Calculated properties

When Ni₃Co₅ [Cmmm] is calculated with r2SCAN, the nearest-neighbour Ni–Ni distance is 2.43 Å and the nearest-neighbour Co–Co distance is 2.45 Å. We ran LDA on TaSrP₂O₈ [C2/m] (-2% equibiaxial strain in (001)) and found that its calculated Eg is 0.0 eV. We ran r2SCAN on Cu2(OH)3Cl [P21/c] and found that its electron mass in a direction 22° away from the perpendicular to the b–c plane is 18 m_e, its electron effective mass me* along the b direction is 27 m_e and its effective electron mass m*e (∥ [101̄]) is 33 m_e. We ran r2SCAN+rVV10 on C₁₆H₁₄F₂N₂O₂ [P1̄] and found that its energy above hull (E_hull) is 238 meV/atom, its energy of cohesion is 5.09 eV per atom and its calculated density is 1.52 g/cm3. When Ni2CoSe4 [Cm] is calculated with r2SCAN+rVV10, the magnetic moment per atom is 0.0 μ_B/atom. When I4₁md NbP(001) on an I4₁/a CaMoO₄(001) substrate is calculated with r2SCAN+rVV10, the shortest interfacial contact distance is 2.00 Å and the interface dipole (ID) is 0.220 eV. We ran r2SCAN+D3(BJ) on Ge7C [Amm2] (+1.6% biaxial strain in the (001) plane) and found that its calculated Eg is 0.0 eV. When ZnRh₂Mg₂ [P4/mbm] is calculated with r2SCAN, the imaginary dielectric function ε2 (interband only) at 3 eV is 11 and the imaginary dielectric function ε2 (interband only) at 5 eV is 7.4. When FeWO4Cl [P4/nmm] is calculated with r2SCAN+U+rVV10 and HSE06 (remark: has imaginary modes), the highest polar LO phonon frequency is 994 cm-1. When Ni₁₀ZrLa [Pmmm] is calculated with r2SCAN, the nearest-neighbour Ni–Ni distance is 2.34 Å, the nearest-neighbour Zr–Ni distance is 2.68 Å and the nearest-neighbour La–Ni distance is 2.85 Å. When Rh₂SrP₄ [I4/mmm] is calculated with r2SCAN, the rhodium 4d occupation number per atom is 8.3, the Rh 4d-band center vs. EF (occupied states) is -3.51 eV, the phosphorus 3p occupation number per atom is 3.5 and the P 3p-band center vs. EF (occupied states) is -5.00 eV. We ran r2SCAN on CaIrPdGa2 [P4/nmm] and found that its plasma frequency is 4.45 eV, its rms band velocity at the Fermi level is 6.27 ×10⁵ m/s, its product of resistivity and mean free path is 16.1 ×10⁻¹⁶ Ω m², its minimum plasma energy ħω_p is 4.20 eV, its Drude plasma energy (maximum over directions) is 4.57 eV and its resistivity scaling figure of merit ρλ for the best axis is 14.8 ×10⁻¹⁶ Ω m². We ran HSE06+D3 on ZrGa₂F₆ [P3̄m1] and found that its calculated minimum vertical gap between the valence and conduction bands is 3.74 eV, its calculated density is 3.30 g/cm3 and its ΔE vs. competing phases is 151 meV/atom. We ran PET-OMAD-S (machine-learned potential) on AuAlGeSe4 [I-4] (remark: without LO-TO splitting) and found that its highest optical phonon frequency at Γ is 350 cm-1. We ran r2SCAN on Hg₃Au₂Sc₃ [P6̄2m] and found that its Sc 3d partial density of states at the Fermi level per eV per Sc atom is 1.15, its Au 5d partial density of states at the Fermi level per eV per Au atom is 0.069 and its Hg 5d partial density of states at the Fermi level per eV per Hg atom is 0.025. We ran HSE06 with spin–orbit coupling on n-type carriers in ZnPd₅Se [P4/mmm] and found that its Seebeck coefficient at 900 K and a carrier concentration of 1e+18 cm⁻³ is 34 μV/K, its Seebeck coefficient at 900 K and a carrier concentration of 1e+19 cm⁻³ is 34 μV/K, its Seebeck coefficient at 900 K and a carrier concentration of 1e+20 cm⁻³ is 34 μV/K and its Seebeck coefficient at 900 K and a carrier concentration of 1e+21 cm⁻³ is 32 μV/K. We ran PET-OMat-S (machine-learned potential) on Zn₃Cd₂NiO₆ [R3] and found that its softest optical mode frequency at q = 0 (negative if unstable) is 64.96 cm-1. When the (010) surface of Na3Ca2TaO6 [Fddd] is calculated with r2SCAN, the specific surface energy is 0.8 J/m². When AuTi₃ [P4/mmm] (+2% biaxial (001) strain at constant perpendicular cell length) is calculated with PET-OMAD-S (machine-learned potential), the softest optical mode frequency at q = 0 (negative if unstable) is 91.77 cm-1. When the (100) surface of U2Mo3Si4 [P21/c] (ending in Si over U) is calculated with r2SCAN, the outward displacement of the outermost Si atoms relative to the slab centre is -0.03 Å. We ran r2SCAN on Lu₂SiGeS₂ [P4̄m2] and found that its calculated density is 7.398 g/cm3, its ⟨dNN⟩ is 2.657 Å, its average distance from Ge to its 4 nearest neighbors is 2.588 Å and its average distance from Si to its 4 nearest neighbors is 2.588 Å. We ran r2SCAN on CuPS₃ [P4₂/mnm] (300 K) and found that its ω at 50% κph accumulation is 38 cm-1 and its ω at 90% κph accumulation is 61 cm-1. When C₆H₆Cl₂KNO₃S [P2₁/c] is calculated with r2SCAN+rVV10, the shear elastic modulus is 7.5 GPa, the Young's modulus is 19.4 GPa, the Poisson coefficient is 0.30, the calculated density is 1.91 g/cm3, the inverse volume compressibility is 15.6 GPa and the universal elastic anisotropy index is 1.2. We ran r2SCAN on Ga₃Ru₄Mn [I4/mmm] and found that its formation energy is -0.3 eV per atom. When C4H8N2O2S [P-1] is calculated with r2SCAN+rVV10, the main component Vzz of the EFG tensor at S is -21.4 ×10²¹ V/m², the ηQ(S) is 0.89, the unsigned quadrupole coupling constant (QCC) of S is 35.8 MHz and the highest zero-field quadrupole resonance frequency of the S nuclei is 20.1 MHz. We ran r2SCAN on SrCu2Ga5 [Immm] and found that its imaginary dielectric function ε2 (interband only) at 0.5 eV is 50, its imaginary dielectric function ε2 (interband only) at 0.75 eV is 47, its imaginary dielectric function ε2 (interband only) at 1 eV is 42, its imaginary dielectric function ε2 (interband only) at 1.25 eV is 36, its imaginary dielectric function ε2 (interband only) at 1.5 eV is 40 and its imaginary dielectric function ε2 (interband only) at 2 eV is 33. When NiEr₂As₂ [P6₃/mmc] is calculated with r2SCAN, the main component Vzz of the EFG tensor at Ni is 3.43 ×10²¹ V/m², the ηQ(Ni) is 0.00, the unsigned quadrupole coupling constant (QCC) of Ni is 13.4 MHz and the highest zero-field quadrupole resonance frequency of the Ni nuclei is 6.71 MHz. We ran r2SCAN on Ba₃Li₂NaH₉ [P3̄m1] and found that its root-mean-square displacement of Na along one axis at 298 K is 0.101 Å, its root-mean-square displacement of Li along one axis at 298 K is 0.118 Å, its root-mean-square displacement of Ba along one axis at 298 K is 0.098 Å and its root-mean-square displacement of H along one axis at 298 K is 0.171 Å. We ran r2SCAN with spin–orbit coupling on Cu₂Mg₂Ba₃P₄ [P3̄m1] (remark: The undoped crystal's own electrons and holes change the coefficient by 10 μV/K or more up to 10¹⁸ per cm³ at 300 K, up to 10¹⁹ at 600 K and up to 10²⁰ at 900 K, and the second set's often at heavier doping and lower temperature too. Those values hang on the gap, and on giving electrons and holes the same relaxation time. r2SCAN usually makes a gap too narrow. HSE06 gives these bands a gap of 0.72 eV) and found that its intrinsic Seebeck coefficient at 300 K with DOS scattering is 377 μV/K, its intrinsic Seebeck coefficient at 600 K with DOS scattering is 222 μV/K and its intrinsic Seebeck coefficient at 900 K with DOS scattering is 162 μV/K. When Pu₂ThO₆ [P3̄m1] is calculated with r2SCAN, the magnetic moment per atom is 0.9 μ_B/atom. We ran r2SCAN on CaHfO3 [P4/mbm] and found that its electron effective mass mn* (density of states) is 1.0 m_e, its CB effective density of states at 300 K is 2.7e+19 cm⁻³, its ΔE to next CB is 0.00 eV, its effective mass of a hole (m*h) is 1.1 m_e, its density of states effective mass of holes is 2.6 m_e and its Nv at 300 K is 1.1e+20 cm⁻³. When Fd3̄m LaPt₂(110) on a Fm3̄m CaF₂(110) substrate is calculated with r2SCAN+rVV10, the shortest interfacial contact distance is 2.42 Å and the interface dipole (ID) is 1.57 eV.